Simulation summary

crystal, space group, theory, result
YGaAl, "C2/m, #12", r²SCAN, Y 4d orbital occupancy per atom 2.2; occupied Y 4d band center relative to the Fermi level -1.95 eV; Ga 4s orbital occupancy per atom 1.0; occupied Ga 4s band center relative to the Fermi level -6.81 eV; Ga 4p orbital occupancy per atom 2.3; occupied Ga 4p band center relative to the Fermi level -2.80 eV
Cu3Au8Zn2, Cmmm, r²SCAN, Cu 3d orbital occupancy per atom 9.8; occupied Cu 3d band center relative to the Fermi level -2.45 eV; Au 5d orbital occupancy per atom 9.8; occupied Au 5d band center relative to the Fermi level -4.74 eV; Zn 3d orbital occupancy per atom 10; occupied Zn 3d band center relative to the Fermi level -7.67 eV